* RbTl2In3F12 (R-3m): r²SCAN valence-band hole effective mass within the ab plane 19 m_e, hole effective mass along [001] 46 m_e